First-principles data

Task: estimate the DFT-r2SCAN result for NiAu6Zn12 (space group R-3m).
Answer: mean Bader charge (Ni) -0.07 e, mean Bader charge (Au) -0.64 e and mean Bader charge (Zn) 0.33 e

Q: What does DFT-r2SCAN give for YAsO3 (space group R3m)?
A: The powder d is 2.07 pm/V, the largest d with pump and harmonic polarised alike is 2.70 pm/V and the Miller ratio is 0.187 pm/V.

Task: estimate the DFT-r2SCAN result for Y5PtAg2 (space group Pbam).
Answer: permittivity at 633 nm (ε1) -4.9 and permittivity at 633 nm (ε2) 14

Q: What does r2SCAN+rVV10 shifted to the HSE06 gap give for C6H18Cl2N2O2Zn (space group P2_1)?
A: The onset of direct absorption at 1 per μm is 6.73 eV, the calculated onset above band gap is 0.17 eV, the onset of direct absorption at 10 per μm is 7.24 eV, the direct absorption at 589 nm is 0.00 per μm and the efficiency of an ideal solar cell 0.5 μm thick by direct absorption is 0.0 %.

Task: estimate the r2SCANh result for Bi8Ge5O20(CO4) (space group I-4).
Answer: calculated band gap 4.54 eV

Task: estimate the r2SCAN+U result for NH4NiGa2(PO4)3·2H2O (space group C2/c).
Answer: electron mass (at 3° from [10−1]) 35 m_e

Task: estimate the DFT-r2SCAN result for rubidium niobate (space group R3m).
Answer: density 5.48 g/cm³, energy above competing phases 29 meV/atom and cohesive energy 5.82 eV/atom

Task: estimate the r2SCAN+U+rVV10 result for HgCo2Cl6 (space group C2/c).
Answer: formation energy -0.89 eV per atom

Task: estimate the r2SCAN+rVV10 result for WC-type molybdenum phosphide (0001) deposited on orthorhombic Ag2GeS3(010) (remark: this method failed a lab check: work of separation).
Answer: work of separation 3.63 J/m²

Task: estimate the TASK result for ordered K0.2Na0.8Cl (space group C2/m).
Answer: calculated band gap 8.72 eV

Task: estimate the DFT-r2SCAN result for Sm3BeCrS7 (space group P6_3) (at 300 K).
Answer: frequency below which heat is carried (50%) 38 cm-1 and frequency below which heat is carried (90%) 151 cm-1

Q: What does DFT-r2SCAN give for La4NiIr3 (space group Pmm2)?
A: The formation energy is -0.66 eV per atom.

Q: What does DFT-r2SCAN give for Ba2ZnNbO6 (space group Fm-3m)?
A: The absorption of a small sphere in water (400 to 700 nm) is 2.1 μm²/μm³ and the absorption of a small sphere in water (700 to 1350 nm) is 28 μm²/μm³.

Q: What does r2SCAN+rVV10 give for CdS2O3·2H2O (space group P21/c)?
A: The layer electron affinity is 1.98 eV, the layer thickness between outermost nuclei is 7.24 Å, the layer spacing in the crystal is 6.87 Å and the shortest contact between layers is 1.79 Å.

Task: estimate the BEEF-vdW result for Pt3Pd3Ag3InGa2 (space group Cmm2).
Answer: volume 16.7 Å³ per atom

Task: estimate the r2SCAN+U result for Co2Fe3Nb(PO4)6 (space group R3).
Answer: electrons per atom (filled shells, Co 3d) 7.1, band centre from the valence band top (filled shells, Co 3d) -2.56 eV, electrons per atom (filled shells, Fe 3d) 5.6, band centre from the valence band top (filled shells, Fe 3d) -5.66 eV, electrons per atom (filled shells, Nb 4d) 2.5 and band centre from the valence band top (filled shells, Nb 4d) -5.10 eV

Q: What does DFT-r2SCAN give for Sc5Au (space group C2/m)?
A: The net spin moment (with spin-orbit coupling) is 1.82 μB per formula unit.

Q: What does r2SCAN+rVV10 give for SrAu2Br8 (space group I422)?
A: The quadrupole coupling size (Br) is 442 MHz and the highest NQR line (Br) is 223 MHz.

Task: estimate the DFT-r2SCAN result for the (010) surface of TaNbMoP3 (space group Cm) (9.8 Å film).
Answer: mean distance to the nearest neighbour 2.451 Å, distance between the film's outermost nuclei 8.408 Å and shortest distance between two atoms 2.364 Å

Task: estimate the r2SCAN+rVV10 result for La4Ni3Sb8 (space group P-4m2).
Answer: absorption of a small sphere in water (400 to 700 nm) 20 μm²/μm³ and absorption of a small sphere in water (700 to 1350 nm) 6.1 μm²/μm³

Task: estimate the r2SCAN+rVV10 result for cubic indium arsenide (110) deposited on orthorhombic SrGd2O4(001).
Answer: work of separation 0.66 J/m², shortest distance across 1.88 Å and interface dipole 1.22 eV

Task: estimate the DFT-HSE06 result for Au2MnRhS4 (space group P2) (1 + 1 superlattice) (remark: doubtful: the cell isn't fully relaxed).
Answer: volume 18.2 Å³ per atom

Task: estimate the optPBE-vdW result for Pt2CoAl (space group P4/mmm).
Answer: volume 14.1 Å³ per atom

Task: estimate the r2SCAN+rVV10 shifted to the HSE06 gap result for K2LiP (space group Cmcm).
Answer: calculated onset above band gap 0.33 eV, onset of direct absorption at 10 per μm 2.63 eV, direct absorption at 589 nm 3.9 per μm and efficiency of an ideal solar cell 0.5 μm thick by direct absorption 19.4 %